Simulation summary

crystal, space group, method, E_hull [meV atom⁻¹], E_coh [eV per atom], volumetric mass density [g/cc]
MgB2S4, P21/c, r2SCAN, 61, 4.48, 2.32